Calculated properties

Task: estimate the r2SCAN meta-GGA result for ScZrZn2 (space group P4/mmm).
Answer: mean net atomic charge of Sc from Bader analysis 1.44 e, mean net atomic charge of Zr from Bader analysis 1.09 e and mean net atomic charge of Zn from Bader analysis -1.27 e

Task: estimate the r2SCAN meta-GGA result for monoclinic SrAt$_2$·2H$_2$O (space group C2/c).
Answer: O–H nearest-neighbor distance 0.98 Å, Sr–O nearest-neighbor distance 2.71 Å and H–At nearest-neighbor distance 2.73 Å

Q: What does r2SCAN meta-GGA give for tetragonal Zn$_2$GeS$_4$ (space group I-42m)?
A: The mass-specific isochoric heat capacity at 298 K is 0.469 kJ/(kg K).

Q: What does HSE06 hybrid DFT give for tetragonal MgAl$_2$SiP$_4$ (space group I-4) (temperature: 300)?
A: The lattice thermal conductivity along the most conductive direction at 300 K from the Boltzmann transport equation with HSE06 is 46.19 W m-1 K-1, the average lattice thermal conductivity without isotope scattering at 300 K from the Boltzmann transport equation using HSE06 is 45.08 W m-1 K-1, the HSE06-BTE ratio of four-phonon to total scattering for heat-conducting modes at T = 300 K is 6.8 %, the cutoff MFP giving half of the total lattice thermal conductivity at 300 K by the BTE with the HSE06 hybrid functional is 241.5 nm, the κ$_L$ along a at 300 K (HSE06, BTE) is 46.19 W m-1 K-1 and the lattice thermal conductivity κ$_b$ at 300 K from HSE06 BTE calculations is 46.19 W m-1 K-1.